DFT-HSE06 run on V2YbGdO8 [I-4m2] finished: theoretical smallest valence-to-conduction band separation at the same k-point = 4.51 eV
DFT-HSE06 run on TaCaBO5 [C2/c] finished: theoretical smallest valence-to-conduction band separation at the same k-point = 4.96 eV, theoretical E_g^SOC = 4.89 eV, theoretical minimum direct band gap with spin-orbit coupling = 4.93 eV